DFT results

Ca2Mg(PO4)2 (#14) by hybrid DFT (HSE06) → calculated Eg 7.2 eV
NBrCl (#2), +2.4% biaxial strain in the (100) plane by r2SCAN+D3(BJ) → lowest zone-center optical phonon frequency (negative if imaginary) 25.27 cm-1
Mn-Fe-Al compound MnFeAl2 (#139) by DFT-PBEsol → mass per unit volume 5.69 g cm⁻³, energy above the convex hull of competing phases 68 meV atom⁻¹, density of states at the Fermi level 0.91 per eV per atom
C14H26CuO20S2 (#2) by hybrid DFT (HSE06) → size of the largest magnetic moment inside any copper atomic sphere 0.81 Bohr magnetons